Calculated properties

Rb2AlNbO5 in P-6m2 / DFT (r2SCAN) / density: 4.30 g/cm³ / energy above competing phases: 45 meV/atom / cohesive energy: 5.57 eV/atom
Mn-Rh-Ir compound MnRhIr in P4/mmm / DFT (r2SCAN) / density: 14.18 g/cm³ / energy above competing phases: 17 meV/atom / cohesive energy: 5.57 eV/atom / states at Fermi level: 0.79 per eV per atom
Na3LiSb2Nb2O12 in R3 / DFT (PBE) / density: 4.909 g/cm³ / mean distance to the nearest neighbour: 2.053 Å / lattice constant a: 5.466 Å / lattice constant c: 27.34 Å / mean distance from Li to its 3 nearest neighbours: 2.221 Å / mean distance from Na to its 3 nearest neighbours: 2.335 Å
H30Si14C6O25 in R-3 / r²SCAN+rVV10 / density: 1.32 g/cm³ / cohesive energy: 5.00 eV/atom